Computed values

Calculations on KSr2BiF8 (I4/mmm, no. 139) with DFT-r2SCAN yield a unit-cell volume (24 atoms) of 389.8 Å³ and a volume per atom of 16.24 Å³.
With DFT (LDA), we obtain for Al (Fm-3m) a unit-cell volume of 63.50 Å³ and a number of atoms in the cell of 4.
Calculations on La2CuZnSi2 (Amm2, no. 38) with BEEF-vdW yield a unit-cell volume (Z = 2) of 267.1 Å³ and a volume per atom of 22.26 Å³.
With DFT-r2SCAN, we obtain for Nb4Fe6AlSi (P-3m1, no. 164) a unit-cell volume (Z = 1) of 163.6 Å³.